| formula | symmetry | case | theory | remark | result |
|---|---|---|---|---|---|
| Mg₄Ag₃ | R3̄ | - | DFT-r2SCAN | - | DOS at the Fermi level 0.28 per eV per atom |
| Ca10Sn6F | I-42m | - | DFT-r2SCAN | - | unscreened plasma energy of the conduction electrons 1.12 eV; smallest principal value of unscreened ħω_p 0.99 eV; lowest plasmon energy 11.43 eV; absorptance averaged over the solar spectrum in the opaque limit 56 %; visible light transmission (VLT) through a 10 nm film 19 %; spectral width of the indefinite-permittivity range 0.00 eV |
| ZrTe₃ | P2₁/m | electrons | r2SCAN+SOC | The undoped crystal's own electrons and holes change the coefficient by 10 μV/K or more up to 10²¹ per cm³ at 300 K, up to 10²¹ at 600 K and up to 10²¹ at 900 K, and the second set's often at heavier doping and lower temperature too. Those values hang on the overlap, and on giving electrons and holes the same relaxation time. r2SCAN can close a real gap. HSE06 gives these bands no gap | peak τ-scaled power factor σS²/τ at 300 K 8.2 ×10¹⁰ W/(m K² s); peak τ-scaled power factor σS²/τ at 600 K 27 ×10¹⁰ W/(m K² s); peak τ-scaled power factor σS²/τ at 900 K 46 ×10¹⁰ W/(m K² s) |
| FrAuI₂Cl | I4/mmm | - | r2SCAN+rVV10 | - | electron occupation of the 5d subshell per gold atom 9.4; DOS-weighted average of E − E_VBM over occupied Au 5d states -3.55 eV; electron occupation of the 5p subshell per iodine atom 5.3; DOS-weighted average of E − E_VBM over occupied I 5p states -1.87 eV; electron occupation of the 3p subshell per chlorine atom 5.5; DOS-weighted average of E − E_VBM over occupied Cl 3p states -2.54 eV |
| Au₄MnS₄ | I4̄2m | - | DFT-PBEsol | - | density of electronic states g(E) within roughly 0.2 eV on either side of the Fermi level 0.376 states/eV per atom; spin polarisation near the Fermi level 63.78 %; highest spin magnetic moment among all atomic sites 3.227 μB |
| Sr₅OS₄ | I4 | - | r2SCAN+rVV10 and r2SCAN | - | αh 3.16; hole polaron binding energy 117 meV; polaron mass for holes 2.2 mₑ; average LO phonon energy 35 meV |
| C₃₀H₄₀CoN₆ | P1̄ | - | r2SCAN+rVV10 | - | n-type DOS effective mass 9.7 mₑ; conduction band effective density of states Nc at 300 K 7.6e+20 cm⁻³; splitting between the lowest CB and the next like-spin CB 0.87 eV; energy separation to the opposite-spin conduction band minimum 0.88 eV; m*_DOS,h 9.8 mₑ; effective density of states in the valence band at 300 K 7.7e+20 cm⁻³ |
| LaSbS2F2 | Pmn21 | - | DFT-HSE06 | - | computed smallest valence-to-conduction band gap at the same k-point 2.588 eV |
| Rb2CaCl2I2 | I4/mmm | (100) surface, 10.6 Å film | optB88-vdW | doubtful: it includes the strain energy of another functional's geometry | γ_surf 0.3 J m-2 |
| SrMg₃In₉ | C2/m | - | DFT-r2SCAN | - | dip position in the reflection spectrum 650 nm; reflectivity at the dip wavelength 78 % |
| RhTe₆Br₃ | R3̄c | - | r2SCAN+rVV10 | - | max. principal κL (300 K, BTE, r2SCAN) 2.00 W m⁻¹ K⁻¹ |
| MoAu₂ | Fd3̄m | - | DFT-r2SCAN | - | heat of formation 0.7 eV per atom |
| Ca₂Pt₃ | Cmce | - | DFT-r2SCAN | - | Vzz at the Ca nucleus -1.93 ×10²¹ V/m²; asymmetry parameter of the electric field gradient at Ca 0.10; Ca NQCC (absolute value) 1.90 MHz; highest nuclear quadrupole resonance frequency of calcium 0.407 MHz |
| IrAgCu₂ | P2/m | - | DFT-PBEsol | - | lowest zone-centre optic mode frequency (negative when imaginary) 68.40 cm-1; λep 0.495; mean free path le of conduction electrons at 300 K 8.403 nm |
| NbCoRuZn (100) surface | F4̄3m | half a plane of NbZn termination above CoRu | DFT-r2SCAN | - | mean tensile surface stress (τ11 + τ22)/2 3.8 N/m |
| Cu₂In | Cmcm | at 8 GPa | DFT-HSE06 | - | lowest zone-centre optic mode frequency (negative when imaginary) 43.46 cm-1 |
| W₃Al₂GeSi₃ | C2 | - | DFT-r2SCAN | - | heat of formation -0.2 eV per atom |
| amorphous TiO2 | - | interstitial Cl, mean over sites, Fermi level at the valence band's top, against Cl2 molecules | DFT-r2SCAN | the same calculation in HSE06 failed its lab check; a learned potential made the glass | E_form for charge state +1 0.12 eV; E_form for charge state 0 1.73 eV; E_form for charge state -1 2.38 eV |
| amorphous As6Se87Te7 | - | - | r2SCAN+rVV10 | a learned potential made the glass | constant-volume specific heat (harmonic approximation, 500 K) 0.299 J g⁻¹ K⁻¹; constant-volume specific heat (harmonic approximation, 600 K) 0.300 J g⁻¹ K⁻¹ |
| Ba₂Sb₂O₇ | Imma | - | DFT-r2SCAN | - | mean phonon frequency ⟨ω⟩ for Ba atoms 108 cm-1; mean phonon frequency ⟨ω⟩ for Sb atoms 228 cm-1; mean phonon frequency ⟨ω⟩ for O atoms 414 cm-1 |
| chalcopyrite MgGeAs₂ | - | Nb_{Mg} center, 1 in 10 | BLYP | - | net spin magnetic moment per cell 1.023 μB; highest spin magnetic moment among all atomic sites 0.643 μB |
| Li3LaBi2S6 | C2/m | - | DFT-r2SCAN | - | heat of formation -1.3 eV per atom |
| PbZrO₃/BaZrO₃ heterojunction on a (001) PbZrO₃ substrate | - | - | a dielectric-dependent hybrid+SOC | this method failed a lab check: barrier for electrons | Ec(BaZrO₃) - Ec(PbZrO₃) 0.748 eV |
| LaYCo2Ga2 | P-3m1 | - | r2SCAN+SOC | - | E_MCA 0.10 meV per magnetic atom |
| CaCu₃Fe₂Sb₂O₁₂ | Pn3̄ | double counting: following, kelvin: 600 | PBEsol+DMFT at 600 K | - | magnetic-ion contribution to the states at the poorer edge of the DMFT gap (0 if there is no gap or a wide band sets it) 3 % |
| LiAlW2O8 | P-3m1 | - | DFT-HSE06 | - | photon energy at which the absorption coefficient reaches 10 μm⁻¹ 6.372 eV; R(589 nm) 9.195 %; optical constant n at 589 nm 1.870; extinction coefficient k at 589 nm 0.000; optical constant n at 193 nm 2.925; extinction coefficient k at 193 nm 0.221 |
| LuHf₃Be₄Ge₃Si | P6̄m2 | - | r2SCAN, harmonic | - | lowest Γ-point optical phonon frequency (r2SCAN, negative if imaginary) 108 cm-1; highest optical phonon frequency at the Gamma point calculated with r2SCAN without LO/TO splitting 678 cm-1; lowest r2SCAN phonon frequency at zone-boundary points q = G/2 (negative if imaginary) 78 cm-1; max. imag. phonon freq. (r2SCAN, listed as negative, 0 if none) 0 cm-1; r²SCAN maximum phonon frequency ω_max 694 cm-1; first moment of the normalized r2SCAN phonon density of states 293 cm-1 |
| Sr₂AgMg | Amm2 | - | DFT-PBEsol | - | lowest zone-centre optic mode frequency (negative when imaginary) 68.53 cm-1; λep 0.242; mean free path le of conduction electrons at 300 K 10.48 nm |
| TaCo2Ru | P4/mmm | - | DFT-r2SCAN | - | PDOS(EF) of tantalum 5d orbitals per eV per atom of Ta 0.25; PDOS(EF) of cobalt 3d orbitals per eV per atom of Co 0.50; PDOS(EF) of ruthenium 4d orbitals per eV per atom of Ru 0.70 |
| L12 Mn₃Ge | - | at 300 K | DFT-r2SCAN | metallic, and in good metals electrons carry most of the heat; the lattice part leaves out scattering by electrons, so may be too high | lattice thermal conductivity (kL) 17 W m⁻¹ K⁻¹; phonon thermal conductivity of the isotopically pure crystal 18 W m⁻¹ K⁻¹; κL at 100 nm grain size 14 W m⁻¹ K⁻¹; lattice thermal diffusivity αL 6.2 mm²/s; CV per unit volume 2.80 MJ/(m³ K); heat-capacity-weighted relative anharmonic linewidth (% of phonon frequency) 0.75 |
| TiNiCu4Al2 | Pmmm | +2% biaxial strain in the (010) plane | v2-sregTM | - | density of electronic states g(E) within roughly 0.2 eV on either side of the Fermi level 0.584 states/eV per atom |
| Na₂TlGaBr₄ | P2/m | - | r2SCAN+rVV10 | - | heat of formation -1.2 eV per atom |